Simulation summary

Q: What does revTPSS give for Hf3Zr3B3N2 (Cm, No. 8)?
A: The theoretical band gap is 0.00 eV.

Q: What does HSEsol give for Ta2WSiC4 (P3m1) (-0.8% biaxial strain in the (0001) plane)?
A: The theoretical band gap is 0.00 eV.

Task: estimate the HSE result for As2Te5 (C2/m, No. 12).
Answer: theoretical band gap 0.00 eV

Q: What does HSE give for K2WF6 (P4_2/mnm, No. 136)?
A: The theoretical band gap is 2.17 eV.

Task: estimate the GW (G0W0@r2SCAN) result for scheelite-type AgTcO4 (I41/a).
Answer: theoretical band gap 3.04 eV

Q: What does r²SCAN give for ZrIrSn (F-43m, No. 216)?
A: The theoretical band gap is 0.00 eV.

Task: estimate the HSE result for Ca2MgPtO6 (C2/m, No. 12).
Answer: theoretical band gap 0.19 eV

Q: What does r2SCAN+rVV10 give for Au2Cu2SnBi (I4mm, No. 107)?
A: The theoretical band gap is 0.00 eV.

Q: What does HSEsol give for the (110) surface of Mg8La (I4/mmm) (6.8 Å film)?
A: The theoretical band gap is 0.00 eV.

Task: estimate the r2SCAN+rVV10 result for SrBC2 (C2/m, No. 12).
Answer: theoretical band gap 0.84 eV

Task: estimate the r²SCAN result for YAsS (Pnma).
Answer: theoretical band gap 0.00 eV

Q: What does MS2 give for HgInCl (F-43m, No. 216)?
A: The theoretical band gap is 0.23 eV.

Task: estimate the HSE result for Sr2CoSbO6 (C2/m, No. 12).
Answer: theoretical band gap 2.80 eV

Task: estimate the HSE result for KScCl4 (Pbcn, No. 60).
Answer: theoretical band gap 5.54 eV

Task: estimate the HSE result for SiAsS (P-1, No. 2).
Answer: theoretical band gap 1.94 eV

Q: What does ωB97X give for Cd4PbSTe4 (R3m, No. 160) (using the Cd4HgSTe4 cell parameters) (remark: doubtful: the k-mesh, or the interpolation on it, may be too coarse)?
A: The theoretical band gap is 6.88 eV.